First-principles data

| Crystal | Symmetry | Functional | Result |
|---|---|---|---|
| cadmoselite (cadmium(II) selenide) | - | r2SCAN+rVV10 | unit cell volume 113.6 Å³; number of formula units Z 2 |
| monoclinic BaCuGaF6 | C2, monoclinic | r2SCAN | conventional cell volume 281.7 Å³; number of formula units Z 2 |
| tetragonal silver indium ditelluride | I-42d, tetragonal | r2SCAN+rVV10 | unit cell volume 536.3 Å³; number of formula units Z 4 |
| monoclinic La6SeS5 | C2/m, monoclinic | r2SCAN+rVV10 | unit-cell volume (24 atoms) 617.0 Å³ |
| tetragonal CsLi3Hg2S4 | I-4m2, tetragonal | r2SCAN+rVV10 | unit-cell volume 449.8 Å³; number of atoms in the cell 20 |
| orthorhombic Sr2Ni3Si2 | Pmma, orthorhombic | r2SCAN | unit cell volume (Z = 2) 265.7 Å³ |
| PtNi3Al4 | Pm | PBE | volume of the unit cell 104.4 Å³; number of formula units Z 1 |
| monoclinic Ca2Ni3PdGe2P2 | C2, monoclinic | PET-OMat-S (machine-learned potential) | volume of the conventional unit cell 323.8 Å³; number of formula units Z 2 |
| monoclinic Ti6In6PN2 | C2/m, monoclinic | r2SCAN | cell volume 532.3 Å³; number of atoms in the cell 30 |
| orthorhombic LaAmZr2O7 | Imma, orthorhombic | r2SCAN | cell volume (Z = 4) 619.1 Å³ |
| tetragonal CdTa2Mo | P4/mmm, tetragonal | LDA | conventional cell volume (Z = 1) 68.06 Å³; volume per atom 17.01 Å³ |
| rhombohedral lanthanum iron oxide | R-3c, rhombohedral | r2SCAN+U | volume of the conventional unit cell (hexagonal axes) 364.8 Å³; number of formula units Z 6; volume per atom 12.16 Å³ |
| hexagonal NaCu3S3 | P63/mmc, hexagonal | r2SCAN+rVV10 | volume of the conventional unit cell 238.6 Å³; number of atoms in the cell 14; volume per atom 17.04 Å³ |
| hexagonal La3RhAl3Sn2 | P-62m, hexagonal | r2SCAN | unit cell volume (9 atoms) 223.2 Å³ |
| Mg2HfZrSb4 | P2/m | PET-OMat-S (machine-learned potential) | unit-cell volume 206.4 Å³; number of formula units Z 1 |
| tetragonal Zn3MnFe8O16 | P-4m2, tetragonal | r2SCAN+U | cell volume (Z = 1) 303.8 Å³ |
| tetragonal Sc2MgCu2 | P4/mbm, tetragonal | r2SCAN | unit cell volume 182.1 Å³; number of atoms in the cell 10; volume per atom 18.21 Å³ |
| trigonal RbLiZrF6 | P312, trigonal | PBEsol | unit cell volume (Z = 1) 154.7 Å³ |
| GaAl4Sb4As | I-4 | r2SCAN | unit cell volume (20 atoms) 557.8 Å³ |
| cubic americium hexaboride | Pm-3m, cubic | PBE | unit-cell volume (7 atoms) 70.63 Å³ |
| rhombohedral ZrTi2B6 | R-3m, rhombohedral | r2SCAN | unit cell volume (hexagonal axes) 247.5 Å³; number of atoms in the cell 27 |
| monoclinic HfTaNbWC4 | Cm, monoclinic | PET-OMat-S (machine-learned potential) | unit cell volume 181.6 Å³; number of formula units Z 2 |
| orthorhombic Co3PdNi2 | Amm2, orthorhombic | PET-OMat-S (machine-learned potential) | unit cell volume (Z = 2) 139.9 Å³ |
| orthorhombic ScB5P6 | Amm2, orthorhombic | PBE+D3(BJ) | unit cell volume 372.7 Å³; number of atoms in the cell 24 |
| monoclinic In2AlGaO6 | Cm, monoclinic | SevenNet-0 (machine-learned potential) | cell volume V (20 atoms) 246.6 Å³ |
| hexagonal vanadium(III) nitride | P-62m, hexagonal | PBE | volume of the conventional unit cell 56.50 Å³; number of formula units Z 3; volume per atom 9.417 Å³ |
| monoclinic KLaCr2O8 | P21/c, monoclinic | HSE06 | volume of the unit cell 734.4 Å³; number of formula units Z 4; volume per atom 15.30 Å³ |
| monoclinic Nb2TiSe6 | C2/m, monoclinic | rVV10 | volume of the unit cell (Z = 2) 416.9 Å³; volume per atom 23.16 Å³ |
| tetragonal LaHg6 | P4/mmm, tetragonal | r2SCAN | unit cell volume 187.2 Å³; number of formula units Z 1; volume per atom 26.75 Å³ |
| hexagonal Zr6GaSi | P-6m2, hexagonal | PBEsol | unit cell volume 156.3 Å³; number of formula units Z 1 |
| trigonal Hf2NbTe6 | P-31m, trigonal | r2SCAN+D3(BJ) | unit-cell volume 262.3 Å³; number of formula units Z 1; volume per atom 29.14 Å³ |
| RbScO2 | P4/nmm | r2SCAN | cell volume V 141.2 Å³; number of atoms in the cell 8 |